DFT results

1. tetradymite-type Sb2SeTe2, Bi_Sb center, 1 out of 14: rVV10 substitutional energy -0.27 eV
2. Cu1 Rh3 (P4/mmm, no. 123): r²SCAN density ρ 11.67 g/cm^3, mean nearest-neighbor separation 2.628 Å, a-axis lattice constant 2.693 Å, c 7.302 Å, avg. NN distance at the Cu site (12 neighbors) 2.643 Å